Computed values

Li2PbO2 in C2/c / DFT-PBE / unit cell volume: 300.9 Å³ / number of atoms in the cell: 20